Calculated properties

* TiAl4O8 (No. 12): DFT (r2SCAN) highest mode slope 4.6 cm-1/GPa, highest mode Gruneisen parameter 0.91, least Gruneisen parameter of modes from 50 cm-1 -0.71, bulk modulus 178 GPa
* Cu2Pd5Sc (No. 55): DFT (r2SCAN) interband ε2 (3 eV) 13, interband ε2 (5 eV) 6.7
* In2Ca3As4 (No. 58), at a temperature of 300 K: r²SCAN+rVV10 lattice thermal conductivity 2.0 W/(m K), isotopically pure lattice thermal conductivity 2.0 W/(m K), lattice thermal conductivity in 100 nm grains 1.5 W/(m K), lattice thermal diffusivity 1.3 mm²/s, isochoric heat capacity 1.55 MJ/(m³ K), heat capacity weighted anharmonic linewidth percent of frequency 1.9
* Mo4W2TaAg (No. 123): DFT-PBEsol elastic constant C33 351.9 GPa, elastic constant C44 97.01 GPa, Poisson's ratio (Hill average) 0.336, longitudinal speed of sound in a polycrystal 5.316 km/s, transverse speed of sound in a polycrystal 2.640 km/s, elastic Debye temperature 351.1 K
* RaSr3Pd2O4F4 (P4mm): DFT (r2SCAN) energy of formation -2.79 eV/atom
* wurtz-kesterite SnCdAg2S4: r²SCAN+rVV10 mean Bader charge (Ag) 0.44 e, mean Bader charge (Cd) 0.94 e, mean Bader charge (Sn) 1.59 e, mean Bader charge (S) -0.85 e
* InCuSr2 (No. 38): DFT (r2SCAN) nearest neighbours (Cu–In) 2.61 Å, nearest neighbours (Sr–In) 3.35 Å, nearest neighbours (Sr–Cu) 3.38 Å
* La4ZnAl (C2/m): DFT (r2SCAN) net moment 0.37 μB/atom
* Ti5Sn3 (P63/mcm), As substituting for Sn, 16.7% As: r²SCAN+SOC density of states within about 0.4 eV of the Fermi level 0.815 states/eV per atom
* Tl5Th3 (No. 63), (001) slab, top layer ThTl3, then Tl: DFT (r2SCAN) work function 3.84 eV
* MnP-type RuP: DFT (r2SCAN) density of states within about 0.4 eV of the Fermi level 0.435 states/eV per atom
* half-Heusler BiPtSc, mobile electrons: r²SCAN+SOC (remark: The undoped crystal's own electrons and holes change the coefficient by 10 μV/K or more up to 10¹⁹ per cm³ at 300 K, up to 10²⁰ at 600 K and up to 10²⁰ at 900 K, and the second set's often at heavier doping and lower temperature too. Those values hang on the gap, and on giving electrons and holes the same relaxation time. HSE06 gives these bands no gap) highest power factor over relaxation time (300 K) 9.8 ×10¹⁰ W/(m K² s), highest power factor over relaxation time (600 K) 35 ×10¹⁰ W/(m K² s), highest power factor over relaxation time (900 K) 65 ×10¹⁰ W/(m K² s)
* CrRu2Zn2 (I4/mmm): DFT (r2SCAN) bulk modulus 164 GPa
* Ni6NbSi (No. 123): DFT-PBEsol volume 11.2 Å³/atom
* a-SiO2/largely crystalline HfO2 stack with a dipole layer of 50% Ba/50% Nd oxide: DFT (r2SCAN) (remark: a learned potential made the glass) threshold shift -1.040 V, added thickness 2.916 Å, energy per cation from its crystalline oxide -0.976 eV
* CaP2S6 (No. 15), at a temperature of 600 K: DFT (r2SCAN) lattice thermal conductivity 0.73 W/(m K), isotopically pure lattice thermal conductivity 0.73 W/(m K), lattice thermal conductivity in 100 nm grains 0.70 W/(m K), lattice thermal diffusivity 0.44 mm²/s, isochoric heat capacity 1.66 MJ/(m³ K), heat capacity weighted anharmonic linewidth percent of frequency 8.0